First-principles data

rhombohedral ScV6Sn4 intermetallic (space group R-3m, #166) | r²SCAN | net magnetization: 0.00 μ_B/atom
trigonal SnBi4S7 (tin bismuth sulfide) (space group P-3m1, #164) | r2SCAN+rVV10 | lattice parameter a: 4.027 Å | unit cell dimension c: 22.06 Å | mass per unit volume: 6.319 g/cm³ | mean NN distance: 2.784 Å | shortest S–X distance (X in the first shell): 2.723 Å | longest S bond length in the first coordination shell: 2.991 Å